crystal; space group; system; method; remark; result
KZn2(BO3)Cl2; No. 155; N replacing O; r²SCAN with HSE06 band edges; -; "E(0/1−) - E_VBM 3.11 eV; E_CBM - E(0/1−) 2.48 eV"
amorphous HfAl2O5; -; interstitial C, mean over sites; hybrid DFT (HSE06); "this method failed its lab check; a learned potential made the glass"; "E(1−/4−) - E_VBM 4.02 eV; E_CBM - E(1−/4−) 1.71 eV; E(2+/2−) - E_VBM 3.67 eV; E_CBM - E(2+/2−) 2.06 eV"